TiNiAs (space group P-62m, #189)
functional: r²SCAN
partial DOS of Ti 3d states at EF per eV and Ti atom: 0.36
partial DOS of Ni 3d states at EF per eV and Ni atom: 0.10
partial DOS of As 4s states at EF per eV and As atom: 0.003
partial DOS of As 4p states at EF per eV and As atom: 0.017

CaLaY4 (space group C2/m, #12)
functional: r²SCAN
partial DOS of Ca 3d states at EF per eV and Ca atom: 0.44
partial DOS of La 5d states at EF per eV and La atom: 0.98
partial DOS of La 4f states at EF per eV and La atom: 0.089
partial DOS of Y 4d states at EF per eV and Y atom: 0.86

Ti11Rh4Zn9 (space group Cmmm, #65)
functional: r²SCAN
partial DOS of Ti 3d states at EF per eV and Ti atom: 0.78
partial DOS of Rh 4d states at EF per eV and Rh atom: 0.25
partial DOS of Zn 3d states at EF per eV and Zn atom: 0.013

Sr3ScHf2O9 (space group P-3m1)
functional: r²SCAN
partial DOS of Sr 4d states at EF per eV and Sr atom: 0.029
partial DOS of Sc 3d states at EF per eV and Sc atom: 0.006
partial DOS of Hf 5d states at EF per eV and Hf atom: 0.005
partial DOS of O 2p states at EF per eV and O atom: 0.52

Ca3Au8In (space group R3m, #160)
functional: r²SCAN
partial DOS of Ca 3d states at EF per eV and Ca atom: 0.37
partial DOS of Au 5d states at EF per eV and Au atom: 0.11
partial DOS of In 5s states at EF per eV and In atom: 0.078
partial DOS of In 5p states at EF per eV and In atom: 0.90

La8Ge5Te (space group I-4, #82)
functional: r²SCAN
partial DOS of La 5d states at EF per eV and La atom: 1.11
partial DOS of La 4f states at EF per eV and La atom: 0.090
partial DOS of Ge 4s states at EF per eV and Ge atom: 0.009
partial DOS of Ge 4p states at EF per eV and Ge atom: 0.14
partial DOS of Te 5s states at EF per eV and Te atom: 0.008
partial DOS of Te 5p states at EF per eV and Te atom: 0.059

La6CoPtAu2 (space group P2_1/c, #14)
functional: r²SCAN
partial DOS of La 5d states at EF per eV and La atom: 1.20
partial DOS of La 4f states at EF per eV and La atom: 0.12
partial DOS of Co 3d states at EF per eV and Co atom: 0.42
partial DOS of Pt 5d states at EF per eV and Pt atom: 0.13
partial DOS of Au 5d states at EF per eV and Au atom: 0.046

RbEuS2 (space group R-3m, #166)
functional: r²SCAN+rVV10
partial DOS of Eu 5d states at EF per eV and Eu atom: 0.034
partial DOS of Eu 4f states at EF per eV and Eu atom: 1.76
partial DOS of S 3p states at EF per eV and S atom: 0.40